Calculated properties

Formula	Symmetry	Case	Method	Remark	Result
pyrochlore La2Ti2O7	Fd-3m	electrons	r2SCAN with spin–orbit coupling	-	Seebeck coefficient at 300 K (doping 1e+18 per cm³) -569 μV/K; Seebeck coefficient at 300 K (doping 1e+19 per cm³) -372 μV/K; Seebeck coefficient at 300 K (doping 1e+20 per cm³) -193 μV/K; Seebeck coefficient at 300 K (doping 1e+21 per cm³) -103 μV/K
SnF4	#139	holes	r2SCAN with spin–orbit coupling	-	Seebeck coefficient at 300 K (doping 1e+18 per cm³) 776 μV/K; Seebeck coefficient at 300 K (doping 1e+19 per cm³) 578 μV/K; Seebeck coefficient at 300 K (doping 1e+20 per cm³) 381 μV/K; Seebeck coefficient at 300 K (doping 1e+21 per cm³) 197 μV/K
Rb3Au3Sb2	R-3m	electrons	HSE06 with spin–orbit coupling	-	Seebeck coefficient at 300 K (doping 1e+18 per cm³) -372 μV/K; Seebeck coefficient at 300 K (doping 1e+19 per cm³) -185 μV/K; Seebeck coefficient at 300 K (doping 1e+20 per cm³) -73 μV/K; Seebeck coefficient at 300 K (doping 1e+21 per cm³) -38 μV/K
RbVO2(SO4)·3H2O	#4	negative charge carriers (e⁻)	HSE06 with spin–orbit coupling	The electrons are so heavy that they may hop rather than move in bands, which the calculation assumes	Seebeck coefficient at 300 K (doping 1e+18 per cm³) -753 μV/K; Seebeck coefficient at 300 K (doping 1e+19 per cm³) -555 μV/K; Seebeck coefficient at 300 K (doping 1e+20 per cm³) -357 μV/K; Seebeck coefficient at 300 K (doping 1e+21 per cm³) -160 μV/K
C10H18O4Pb	#2	holes	r2SCAN with spin–orbit coupling	-	Seebeck coefficient at 300 K (doping 1e+18 per cm³) 671 μV/K; Seebeck coefficient at 300 K (doping 1e+19 per cm³) 472 μV/K; Seebeck coefficient at 300 K (doping 1e+20 per cm³) 274 μV/K; Seebeck coefficient at 300 K (doping 1e+21 per cm³) 76 μV/K
MgSnO3	#140	holes	HSE06 with spin–orbit coupling	-	Seebeck coefficient at 300 K (doping 1e+18 per cm³) 807 μV/K; Seebeck coefficient at 300 K (doping 1e+19 per cm³) 609 μV/K; Seebeck coefficient at 300 K (doping 1e+20 per cm³) 411 μV/K; Seebeck coefficient at 300 K (doping 1e+21 per cm³) 215 μV/K
Sr3Ta2O8	C2/c	electrons	HSE06 with spin–orbit coupling	-	Seebeck coefficient at 300 K (doping 1e+18 per cm³) -668 μV/K; Seebeck coefficient at 300 K (doping 1e+19 per cm³) -470 μV/K; Seebeck coefficient at 300 K (doping 1e+20 per cm³) -276 μV/K; Seebeck coefficient at 300 K (doping 1e+21 per cm³) -105 μV/K
perovskite YGaO3	#62	negative charge carriers (e⁻)	HSE06 with spin–orbit coupling	-	Seebeck coefficient at 300 K (doping 1e+18 per cm³) -389 μV/K; Seebeck coefficient at 300 K (doping 1e+19 per cm³) -200 μV/K; Seebeck coefficient at 300 K (doping 1e+20 per cm³) -62 μV/K
Mg6ZrO8	#225	holes	HSE06 with spin–orbit coupling	-	Seebeck coefficient at 300 K (doping 1e+18 per cm³) 802 μV/K; Seebeck coefficient at 300 K (doping 1e+19 per cm³) 603 μV/K; Seebeck coefficient at 300 K (doping 1e+20 per cm³) 405 μV/K; Seebeck coefficient at 300 K (doping 1e+21 per cm³) 206 μV/K
Al2Ge2O7	#15	holes	HSE06 with spin–orbit coupling	The holes are so heavy that they may hop rather than move in bands, which the calculation assumes	Seebeck coefficient at 300 K (doping 1e+18 per cm³) 718 μV/K; Seebeck coefficient at 300 K (doping 1e+19 per cm³) 520 μV/K; Seebeck coefficient at 300 K (doping 1e+20 per cm³) 323 μV/K; Seebeck coefficient at 300 K (doping 1e+21 per cm³) 139 μV/K
NaLa(SO4)2	P-1	holes	HSE06 with spin–orbit coupling	The holes are so heavy that they may hop rather than move in bands, which the calculation assumes	Seebeck coefficient at 300 K (doping 1e+18 per cm³) 723 μV/K; Seebeck coefficient at 300 K (doping 1e+19 per cm³) 525 μV/K; Seebeck coefficient at 300 K (doping 1e+20 per cm³) 326 μV/K; Seebeck coefficient at 300 K (doping 1e+21 per cm³) 129 μV/K
Ba2P7Cl	#11	holes	HSE06 with spin–orbit coupling	-	Seebeck coefficient at 300 K (doping 1e+18 per cm³) 540 μV/K; Seebeck coefficient at 300 K (doping 1e+19 per cm³) 343 μV/K; Seebeck coefficient at 300 K (doping 1e+20 per cm³) 160 μV/K; Seebeck coefficient at 300 K (doping 1e+21 per cm³) 43 μV/K
NbPtGa	#216	negative charge carriers (e⁻)	HSE06 with spin–orbit coupling	-	Seebeck coefficient at 300 K (doping 1e+18 per cm³) -414 μV/K; Seebeck coefficient at 300 K (doping 1e+19 per cm³) -224 μV/K; Seebeck coefficient at 300 K (doping 1e+20 per cm³) -79 μV/K; Seebeck coefficient at 300 K (doping 1e+21 per cm³) -29 μV/K
orthorhombic BaNi2P4	-	holes	r2SCAN with spin–orbit coupling	The undoped crystal's own electrons and holes change the coefficient by 10 μV/K or more up to 10²¹ per cm³ at 300 K, up to 10²¹ at 600 K and up to 10²¹ at 900 K, and the second set's often at heavier doping and lower temperature too. Those values hang on the overlap, and on giving electrons and holes the same relaxation time. r2SCAN can close a real gap. HSE06 gives these bands no gap	Seebeck coefficient at 300 K (doping 1e+18 per cm³) 6 μV/K; Seebeck coefficient at 300 K (doping 1e+19 per cm³) 6 μV/K; Seebeck coefficient at 300 K (doping 1e+20 per cm³) 6 μV/K; Seebeck coefficient at 300 K (doping 1e+21 per cm³) 6 μV/K
Sr6GaN5	#193	holes	HSE06 with spin–orbit coupling	-	Seebeck coefficient at 300 K (doping 1e+18 per cm³) 612 μV/K; Seebeck coefficient at 300 K (doping 1e+19 per cm³) 415 μV/K; Seebeck coefficient at 300 K (doping 1e+20 per cm³) 225 μV/K; Seebeck coefficient at 300 K (doping 1e+21 per cm³) 80 μV/K
FeSi-type RuSi	-	negative charge carriers (e⁻)	HSE06 with spin–orbit coupling	-	Seebeck coefficient at 300 K (doping 1e+18 per cm³) -782 μV/K; Seebeck coefficient at 300 K (doping 1e+19 per cm³) -584 μV/K; Seebeck coefficient at 300 K (doping 1e+20 per cm³) -385 μV/K; Seebeck coefficient at 300 K (doping 1e+21 per cm³) -188 μV/K
Li2SrSiO4	#152	negative charge carriers (e⁻)	r2SCAN with spin–orbit coupling	-	Seebeck coefficient at 300 K (doping 1e+18 per cm³) -438 μV/K; Seebeck coefficient at 300 K (doping 1e+19 per cm³) -246 μV/K; Seebeck coefficient at 300 K (doping 1e+20 per cm³) -92 μV/K; Seebeck coefficient at 300 K (doping 1e+21 per cm³) -21 μV/K
LiPrGe	#189	negative charge carriers (e⁻)	HSE06	-	Seebeck coefficient at 300 K (doping 1e+18 per cm³) -34 μV/K; Seebeck coefficient at 300 K (doping 1e+20 per cm³) -40 μV/K
NaLi2AsO4	#31	negative charge carriers (e⁻)	HSE06 with spin–orbit coupling	-	Seebeck coefficient at 300 K (doping 1e+18 per cm³) -408 μV/K; Seebeck coefficient at 300 K (doping 1e+19 per cm³) -217 μV/K; Seebeck coefficient at 300 K (doping 1e+20 per cm³) -71 μV/K
KCuZrS3	#63	holes	r2SCAN with spin–orbit coupling	The undoped crystal's own electrons and holes change the coefficient by 10 μV/K or more up to 10¹⁹ per cm³ at 900 K, and the second set's often at heavier doping and lower temperature too. Those values hang on the gap, and on giving electrons and holes the same relaxation time. r2SCAN usually makes a gap too narrow. HSE06 gives these bands a gap of 1.49 eV	Seebeck coefficient at 300 K (doping 1e+18 per cm³) 529 μV/K; Seebeck coefficient at 300 K (doping 1e+19 per cm³) 332 μV/K; Seebeck coefficient at 300 K (doping 1e+20 per cm³) 144 μV/K; Seebeck coefficient at 300 K (doping 1e+21 per cm³) 24 μV/K
chalcopyrite LiInSe2	-	negative charge carriers (e⁻)	HSE06 with spin–orbit coupling	-	Seebeck coefficient at 300 K (doping 1e+18 per cm³) -314 μV/K; Seebeck coefficient at 300 K (doping 1e+19 per cm³) -137 μV/K; Seebeck coefficient at 300 K (doping 1e+20 per cm³) -38 μV/K
Sr3CaSe4	#65	holes	HSE06 with spin–orbit coupling	-	Seebeck coefficient at 300 K (doping 1e+18 per cm³) 493 μV/K; Seebeck coefficient at 300 K (doping 1e+19 per cm³) 297 μV/K; Seebeck coefficient at 300 K (doping 1e+20 per cm³) 124 μV/K; Seebeck coefficient at 300 K (doping 1e+21 per cm³) 36 μV/K
Na3Ir(NO2)6	#166	negative charge carriers (e⁻)	HSE06 with spin–orbit coupling	The electrons are so heavy that they may hop rather than move in bands, which the calculation assumes	Seebeck coefficient at 300 K (doping 1e+18 per cm³) -778 μV/K; Seebeck coefficient at 300 K (doping 1e+19 per cm³) -580 μV/K; Seebeck coefficient at 300 K (doping 1e+20 per cm³) -381 μV/K; Seebeck coefficient at 300 K (doping 1e+21 per cm³) -179 μV/K
SbAsSe3	#11	negative charge carriers (e⁻)	r2SCAN with spin–orbit coupling	The undoped crystal's own electrons and holes change the coefficient by 10 μV/K or more up to 10¹⁹ per cm³ at 600 K and up to 10²⁰ at 900 K, and the second set's often at heavier doping and lower temperature too. Those values hang on the gap, and on giving electrons and holes the same relaxation time. r2SCAN usually makes a gap too narrow. HSE06 gives these bands a gap of 0.54 eV	Seebeck coefficient at 300 K (doping 1e+18 per cm³) -371 μV/K; Seebeck coefficient at 300 K (doping 1e+19 per cm³) -194 μV/K; Seebeck coefficient at 300 K (doping 1e+20 per cm³) -114 μV/K; Seebeck coefficient at 300 K (doping 1e+21 per cm³) -64 μV/K